According to optB86b-vdW, Pb(CN)I (space group P3m1) has a V/N of 28.9 Å³/atom.

At the MACE-MPA-0 (machine-learned potential) level, Hf3ZrO2Te2 (space group P3m1) (on the lattice of Hf3ZrC2Te2) shows a G$_{Hill}$ of 50.58 GPa, a Hill Young's modulus E$_H$ of 135.8 GPa, an elastic constant C$_{11}$ of 187.5 GPa, an elastic constant C$_{12}$ of 109.4 GPa, an elastic constant C$_{13}$ of 121.0 GPa and an elastic constant C$_{33}$ of 218.8 GPa.

According to r²SCAN, CoNi$_5$Zn$_4$ (space group P4/mmm, no. 123) has a resistivity–mean free path product along the worst axis of 11.0 ×10⁻¹⁶ Ω m² and a transport spin polarisation of 53 %.

At the r2SCAN+U level, CoLaO$_6$Ru (space group P312, no. 149) shows a formation energy per atom of -1.88 eV atom⁻¹.